DFT results

| formula | space group | theory | unit cell volume (32 atoms) [Å³] | volume per atom [Å³] |
|---|---|---|---|---|
| Ga7CoCu8O16 | P1, triclinic | DFT (r2SCAN) | 374.7 | 11.71 |